Calculations on Y2CuP2O (C2/m) (at a temperature of 600 K) with r2SCAN yield an ω at 50% κph accumulation of 51 cm^-1 and an ω at 90% κph accumulation of 212 cm^-1.

Calculations on La3WO6(BO3) (P63) (at 300 K) with r2SCAN yield an ω at 50% κph accumulation of 49 cm^-1 and an ω at 90% κph accumulation of 325 cm^-1.